| compound | symmetry | case | method | remark | result | lab value |
|---|---|---|---|---|---|---|
| V2Mn4Ga3C3 | C2/c | - | r²SCAN | - | V-site V$_{zz}$ 1.49 ×10²¹ V/m²; asymmetry parameter of the electric field gradient at V 0.13; magnitude of e²qQ/h at the V site 1.87 MHz; highest nuclear quadrupole resonance frequency of vanadium 0.400 MHz | - |
| CsMg$_{2}$(BF$_{4}$)$_{5}$ | P$\bar{1}$ | - | r²SCAN | - | ρ$_{calc}$ 2.31 g/cc; decomposition energy ΔE$_{d}$ (compound minus competing phases) 12 meV/atom; cohesive energy (E$_{coh}$) 5.15 eV/atom | - |
| Cu$_{3}$SbS$_{3}$ | P2$_{1}$2$_{1}$2$_{1}$ | - | r²SCAN | - | Kurtz–Perry effective second-harmonic generation coefficient d$_{KP}$ 12.1 pm/V; maximum SHG coefficient d for parallel pump and harmonic polarizations 16.6 pm/V; Miller's ratio 0.021 pm/V | - |
| Li$_{2}$TaNbO$_{6}$ | P4mm | electrons | r2SCAN+SOC | - | highest power factor normalised by the relaxation time at 300 K 13 ×10¹⁰ W/(m K² s); highest power factor normalised by the relaxation time at 600 K 27 ×10¹⁰ W/(m K² s); highest power factor normalised by the relaxation time at 900 K 40 ×10¹⁰ W/(m K² s) | - |
| LiBi$_{4}$Nb$_{3}$O$_{14}$ | C2/c | - | G₀W₀@r2SCAN (with r2SCAN's spin-orbit coupling added) | - | calculated direct QP gap (G₀W₀+SOC) 4.18 eV; lowest direct bandgap relative to the fundamental bandgap (one-shot GW with spin-orbit interaction) 0.05 eV | - |
| Hf$_{2}$ZrPtS$_{8}$ | C2/m | - | GLLB-SC | - | hole conductivity effective mass (directional harmonic mean) 0.725 mₑ | - |
| CsPd$_{2}$Hg | R$\bar{3}$m | - | r²SCAN | - | Cs-site V$_{zz}$ -12.1 ×10²¹ V/m²; asymmetry parameter of the electric field gradient at Cs 0.00; magnitude of e²qQ/h at the Cs site 1.00 MHz; highest nuclear quadrupole resonance frequency of cesium 0.215 MHz; asymmetry parameter of the electric field gradient at Pd 0.00 | - |
| amorphous Si56Al23Mg21 oxide | - | - | r2SCAN+rVV10 | a learned potential made the glass | ε$_{∞}$ 2.42; zero-frequency dielectric constant 6.01 | - |
| Ti4Mn3Au | P4/mmm | - | r²SCAN | - | optical absorption per unit volume of a small spherical particle in water between 400 and 700 nm 11 μm²/μm³; optical absorption per unit volume of a small spherical particle in water between 700 and 1350 nm 4.5 μm²/μm³ | - |
| LiZrRhPb | F$\bar{4}$3m | - | MS2 | - | ΔH$_{f}$ -0.60 eV/atom | - |
| W(110) on BN(110) (zinc blende structure) | - | - | r2SCAN+rVV10 | this method failed its lab check | ideal work of separation 3.45 J/m^2; min(W$_{sep}$, 2γ_metal) 3.45 J/m^2; contact angle 97 deg | - |
| Ta$_{2}$CuAu | Pmm2 | - | r²SCAN | - | 5d-projected local density of states at the Fermi level per eV per tantalum atom 0.68; 3d-projected local density of states at the Fermi level per eV per copper atom 0.096; 5d-projected local density of states at the Fermi level per eV per gold atom 0.089 | - |
| Mg$_{2}$NiSbO$_{6}$ | P2$_{1}$/m | - | r2SCAN+U | - | 46 component of the elastic stiffness tensor in Voigt notation -10.2 GPa | - |
| Zr4RuAlC2 | P-6m2 | at 12 GPa | LDA | - | density of states within about 0.2 eV of the Fermi energy 0.604 states/eV per atom | - |
| Y$_{11}$Ni$_{4}$Ge$_{6}$ | C2/m | - | r²SCAN | - | product of resistivity and electron mean free path along the least favourable axis 84.3 ×10⁻¹⁶ Ω m² | - |
| YNiPb | Pnma | - | r²SCAN | - | 44 component of the elastic stiffness tensor in Voigt notation 38.3 GPa; 55 component of the elastic stiffness tensor in Voigt notation 47.5 GPa; 66 component of the elastic stiffness tensor in Voigt notation 44.2 GPa | - |
| HfZrN$_{2}$ | R$\bar{3}$m | - | r²SCAN | - | 11 component of the elastic stiffness tensor in Voigt notation 477 GPa; 12 component of the elastic stiffness tensor in Voigt notation 152 GPa; 13 component of the elastic stiffness tensor in Voigt notation 187 GPa; 33 component of the elastic stiffness tensor in Voigt notation 425 GPa; 44 component of the elastic stiffness tensor in Voigt notation 197 GPa; 14 component of the elastic stiffness tensor in Voigt notation 48.2 GPa | - |
| hcp osmium | - | - | r²SCAN | - | λ$_{ep}$ 0.44; relative contribution of the three lowest phonon branches to λ 57 %; superconducting critical temperature T$_{c}$ 0.70 K; T$_{c}$ (anisotropic) 0.76 K; critical temperature T$_{c}$ estimated with McMillan's equation 0.77 K; Allen–Dynes T$_{c}$ 0.78 K | electron–phonon coupling constant = 0.39 (by McMillan's formula), superconducting temperature = 0.655 K (hcp) |
| CaY$_{2}$O$_{4}$ | Fd$\bar{3}$m | - | r²SCAN | - | modulus of rigidity 49.5 GPa; Young modulus 131 GPa; transverse contraction ratio 0.32; ρ$_{calc}$ 4.23 g/cc; bulk modulus of elasticity 120 GPa; A^U 0.43 | - |
| Fr$_{2}$Ga$_{2}$Bi$_{2}$O | C2/m | - | HSE06 | - | min. optical phonon freq. at Γ (imag. as negative) 33.73 1/cm | - |
| Ca3MoO6 | P21/c | neutral O vacancy, site 4e at 0.17 0.18 0.45, O-rich | r²SCAN | - | formation energy before geometry optimization 6.44 eV | - |
| HgGaS$_{2}$Cl | I$\bar{4}$2d | - | HSE06 | - | calculated E$_{g}$ (direct) 2.53 eV | - |
| LaScSi | I4/mmm | - | r²SCAN | - | La-projected ⟨ω$_{ph}$⟩ 96 1/cm; Sc-projected ⟨ω$_{ph}$⟩ 166 1/cm; Si-projected ⟨ω$_{ph}$⟩ 221 1/cm | - |
| Co$_{3}$PtN | Pm$\bar{3}$m | - | r²SCAN | - | Co atomic magnetic moment μ(Co) 1.70 μ_B; Pt atomic magnetic moment μ(Pt) 0.30 μ_B; N atomic magnetic moment μ(N) 0.14 μ_B | - |
| Hf$_{4}$FeCo | I422 | - | r²SCAN | - | d ln μ/d ln V of the magnetic moment μ 6.87; bulk modulus of elasticity 128 GPa | - |
| PdPt$_{2}$Cu | P4/mmm | - | vdW-DF-cx | doubtful: it includes the strain energy of another functional's geometry | energy of mixing ΔE$_{mix}$ (reference states: Pd$_{3}$Cu and Pt$_{3}$Cu, both in space group Pm$\bar{3}$m) -1.752 meV/atom | - |
| NaPu(HF2)2F2 | P21/c, #14 | - | r²SCAN | - | total magnetic moment per atom 0.00 μ_B/atom | - |
| InB2Al4N7 | R3m | - | PBEsol | - | volume 9.8 Å^3/atom | - |
| SnGe$_{3}$Si$_{2}$N$_{8}$ | R$\bar{3}$m | - | MS0 | - | electron effective mass m* 0.33 mₑ | - |
| Zr$_{9}$Co$_{7}$In$_{14}$ | Fm$\bar{3}$m | (110) slab | r²SCAN | - | surface energy 1.30 J/m^2 | - |
| La2Zn | Pnma | - | r²SCAN | - | unscreened plasma energy of the conduction electrons 1.78 eV; smallest principal value of unscreened ħω_p 1.73 eV; lowest plasmon energy ħω_pl 11.40 eV; plasmonic quality factor −ε$_{1}$/ε$_{2}$ at 633 nm 0.38; absorptance averaged over the solar spectrum in the opaque limit 33 %; daylight transmittance of a 10 nm film 19 % | - |
| MgZnLa2Ge2 | Immm | - | PBEsol | - | ΔH$_{f}$ -0.62 eV/atom | - |